First-principles data

YAg8Ga4 [I4/mmm]
functional: DFT-r2SCAN
L* (CIELAB colour): 86
redness (a*): 1
CIELAB b* (+ yellow, − blue): 6
chroma (C*_ab): 6

Sr2Zn3GaSn4 [P-4m2]
functional: DFT-r2SCAN
L* (CIELAB colour): 80
redness (a*): 1
CIELAB b* (+ yellow, − blue): -1
chroma (C*_ab): 1

Nb2WMo6 [C2/m]
functional: DFT-r2SCAN
L* (CIELAB colour): 82
redness (a*): 1
CIELAB b* (+ yellow, − blue): -1
chroma (C*_ab): 1

YFeAl5 [P4/mmm]
functional: DFT-r2SCAN
L* (CIELAB colour): 78
redness (a*): -1
CIELAB b* (+ yellow, − blue): 2
chroma (C*_ab): 2

BaPd2Si [Pnma]
functional: DFT-r2SCAN
L* (CIELAB colour): 74
redness (a*): 4
CIELAB b* (+ yellow, − blue): 8
chroma (C*_ab): 9

LiScPdIn [F-43m]
functional: DFT-r2SCAN
L* (CIELAB colour): 72
redness (a*): 7
CIELAB b* (+ yellow, − blue): -1
chroma (C*_ab): 7

LuNiGa4 [Cmcm]
functional: DFT-r2SCAN
L* (CIELAB colour): 83
redness (a*): 0.00
CIELAB b* (+ yellow, − blue): 1
chroma (C*_ab): 1

ZrPdIn [P63/mmc]
functional: DFT-r2SCAN
L* (CIELAB colour): 79
redness (a*): 1
CIELAB b* (+ yellow, − blue): 3
chroma (C*_ab): 3

Zr5AgIn4 [P4/mmm]
functional: DFT-r2SCAN
L* (CIELAB colour): 74
redness (a*): 1
CIELAB b* (+ yellow, − blue): 1
chroma (C*_ab): 2

In2CrF4 [I4/mmm]
functional: r2SCAN+U
L* (CIELAB colour): 37
redness (a*): 0.00
CIELAB b* (+ yellow, − blue): -8
chroma (C*_ab): 8

Gd3Ni2 [C2/m]
functional: DFT-r2SCAN
L* (CIELAB colour): 78
redness (a*): 1
CIELAB b* (+ yellow, − blue): 1
chroma (C*_ab): 1

La4Ni13C4 [Cmmm]
functional: DFT-r2SCAN
L* (CIELAB colour): 76
redness (a*): 1
CIELAB b* (+ yellow, − blue): 0.00
chroma (C*_ab): 1

Ta3Ru4Ga [P4/mmm]
functional: DFT-r2SCAN
L* (CIELAB colour): 78
redness (a*): 0.00
CIELAB b* (+ yellow, − blue): -2
chroma (C*_ab): 2

SrPt3ZnB [P6/mmm]
functional: DFT-r2SCAN
L* (CIELAB colour): 79
redness (a*): 4
CIELAB b* (+ yellow, − blue): 2
chroma (C*_ab): 5

Ti5Ru4In [P4/mmm]
functional: DFT-r2SCAN
L* (CIELAB colour): 81
redness (a*): 1
CIELAB b* (+ yellow, − blue): -1
chroma (C*_ab): 1

ZrPdPt4 [Cmcm]
functional: DFT-r2SCAN
L* (CIELAB colour): 80
redness (a*): 1
CIELAB b* (+ yellow, − blue): 0.00
chroma (C*_ab): 1